Compound; Space group; Method; Result
Li15Sb2As3; C2/m, monoclinic; r2SCANh; "cell volume V 622.0 Å³; number of formula units Z 2"
Mg-Au-Ga compound MgAu2Ga; Fm-3m, cubic; PBEsol; unit cell volume (Z = 4) 268.4 Å³
SbGaAs2; R3m, rhombohedral; PBEsol; "volume of the conventional unit cell (hexagonal axes) 344.3 Å³; number of atoms in the cell 12; volume per atom 28.70 Å³"
Ta-Zn compound TaZn3; Pm-3m, cubic; PET-OMAD-S (machine-learned potential); "volume of the unit cell 57.82 Å³; number of atoms in the cell 4"
WZnMgCaO6; R3, rhombohedral; r2SCAN; "cell volume (hexagonal axes) 345.5 Å³; number of atoms in the cell 30; volume per atom 11.52 Å³"
MgCdCl2; C2/m; HSE06; "unit cell volume 242.5 Å³; number of formula units Z 2"
cobalt zinc oxide (CoZn2O3); Cm, monoclinic; PBEsol; "unit cell volume 139.8 Å³; number of formula units Z 2; volume per atom 11.65 Å³"
NbTiMo2; Cmmm; LDA; "volume of the conventional unit cell 123.5 Å³; number of formula units Z 2"
radium actinium manganese sulfide (RaAc2MnS5); I4/mcm, tetragonal; r2SCAN+rVV10; "unit-cell volume 947.2 Å³; number of atoms in the cell 36"
lithium ruthenium fluoride (Li2RuF6); P4_2/mnm, tetragonal; r2SCAN; cell volume (Z = 2) 193.5 Å³
scandium titanium oxide (ScTiO3); R3c, rhombohedral; r2SCAN; cell volume V (hexagonal axes, 30 atoms) 330.9 Å³
ScCaCF; P6_3mc, hexagonal; r2SCAN; "cell volume 129.0 Å³; number of formula units Z 2; volume per atom 16.13 Å³"